DFT results

| Formula | Space group | Case | Functional | Energy of formation [eV per atom] |
|---|---|---|---|---|
| FeTe2O5Cl | P21/c | - | r2SCAN+U+rVV10 | -1.27 |
| NaSrAs | F-43m | - | PBEsol | -0.84 |
| Ti₀.₆₃₃Hf₀.₃₆₇S₃ | P2₁/m | random solid solution | r2SCAN+rVV10 | -1.24 |
| orthorhombic TaMoPt₂ | Pmm2 | - | r2SCAN | -0.53 |
| monoclinic La₄Ni₂Al₅ | P2/m | - | r2SCAN | -0.30 |
| trigonal In₈N₅P₃ | P3m1 | - | r2SCAN | -0.05 |
| triclinic V₃PdSb₃ | P-1 | - | r2SCAN+rVV10 | -0.28 |
| orthorhombic B₅As₃S₃ | Pna2₁ | - | r2SCAN+rVV10 | -0.25 |
| orthorhombic MoRu₅ | Cmmm | - | PBEsol | 0.06 |
| monoclinic YFeGa₄ | P2₁/m | - | r2SCAN | -0.37 |
| monoclinic ZrVO₄ | Pc | - | PBEsol | -2.92 |
| orthorhombic SrMg₅Ag₂ | Immm | - | r2SCAN | -0.15 |
| tetragonal Sc₅Al₃ | P4/mmm | - | r2SCAN | -0.35 |
| tetragonal Pd₂Cu₂InSn | I4mm | - | MACE-MPA-0 (machine-learned potential) | -0.27 |
| hexagonal Sr₂PdCuAs₂ | P-6m2 | - | PBEsol | -0.90 |
| ZrPt8 | I4/mmm | - | PBEsol | -0.51 |